DFT results

Zn$_2$GaO$_2$N [Cmc2$_1$], Mg-for-Ga substitution by HSE06 → transition level above valence band (0/-1) 0.93 eV, transition level below conduction band (0/-1) 1.71 eV
SiAsTe3 [R-3], Sb on Te's site by HSE06 → transition level above valence band (0/-1) 0.00 eV, transition level below conduction band (0/-1) 1.03 eV
ordered Sn$_{0.875}$Ge$_{0.125}$O$_2$ [Immm], Al-for-Ge substitution by r²SCAN with HSE06 band edges (remark: further charges may be stable) → transition level above valence band (0/-1) 0.93 eV, transition level below conduction band (0/-1) 1.91 eV
Rb3PdH5 [P4/mbm], interstitial H by HSE06 (remark: further charges may be stable) → transition level above valence band (+1/-1) 2.46 eV, transition level below conduction band (+1/-1) 1.34 eV
Ba$_2$SrO$_3$ [Immm], La-for-Ba substitution by HSE06 (remark: further charges may be stable) → transition level above valence band (+1/0) 3.54 eV, transition level below conduction band (+1/0) 0.00 eV
cubic SnO$_2$ [Pa$\bar{3}$], Nb-for-Sn substitution by r²SCAN with HSE06 band edges (remark: further charges may be stable) → transition level above valence band (+1/0) 2.56 eV, transition level below conduction band (+1/0) 0.01 eV
CaMg(AsO$_4$)F [C2/c], Cl-for-O substitution, Wyckoff position 8f (0.18, 0.44, 0.92) by r²SCAN with HSE06 band edges → transition level above valence band (+1/-1) 4.07 eV, transition level below conduction band (+1/-1) 2.24 eV
BaB$_2$Se$_6$ [Cmce], H interstitial defect by HSE06 → transition level above valence band (+1/-1) 0.89 eV, transition level below conduction band (+1/-1) 1.82 eV